First-principles data

Al4GeSnO10 [No. 38] by SevenNet-0+D3(BJ) (machine-learned potential) → lowest zone-centre optic mode frequency (negative when imaginary) 128.4 cm⁻¹
Pt-Au compound Pt3Au2 [No. 166], strained +4.5% in shear between [11-20] and [0001] by r²SCAN → lowest zone-centre optic mode frequency (negative when imaginary) 24.00 cm⁻¹
CuAl2AsS2 [No. 119] by r²SCAN → lowest zone-centre optic mode frequency (negative when imaginary) 80.56 cm⁻¹
Mn-Co-Pt compound MnCo2Pt [No. 123] by HSE06 → lowest zone-centre optic mode frequency (negative when imaginary) 148.5 cm⁻¹
Sr2CuO2Cl [R-3m] by r²SCAN → lowest zone-centre optic mode frequency (negative when imaginary) 58.84 cm⁻¹, average lattice thermal conductivity at 300 K 4.579 W/mK, phonon thermal conductivity perpendicular to the c-axis at 300 K 4.888 W/mK, lattice thermal conductivity in the c direction at 300 K 3.963 W/mK, mean κ_lat of the monoisotopic crystal at T = 300 K 4.628 W/mK
SiSn [P-6m2], at 1 GPa by PBEsol → lowest zone-centre optic mode frequency (negative when imaginary) 40.90 cm⁻¹, average lattice thermal conductivity at 300 K 48.78 W/mK, phonon thermal conductivity perpendicular to the c-axis at 300 K 54.58 W/mK, lattice thermal conductivity in the c direction at 300 K 37.17 W/mK, mean κ_lat of the monoisotopic crystal at T = 300 K 55.79 W/mK
Au-Ag-Pd compound Au6AgPd [No. 65], keeping the Au6LiAg lattice by PET-MAD-S 1.6 (machine-learned potential) → lowest zone-centre optic mode frequency (negative when imaginary) 54.24 cm⁻¹
tantalum tungsten molybdenum silicide TaWMoSi6 [No. 42] by PET-MAD-S 1.6 (machine-learned potential) → lowest zone-centre optic mode frequency (negative when imaginary) 138.9 cm⁻¹